C$_{2}$H$_{4}$N$_{4}$ (P2$_{1}$/c) | r2SCAN+D3(BJ) | longest H–X distance (X = first-shell neighbor) 1.040 Å
C$_{4}$H$_{12}$I$_{4}$N$_{2}$ (P-1) | DFT-r2SCAN | longest H–X distance (X = first-shell neighbor) 1.091 Å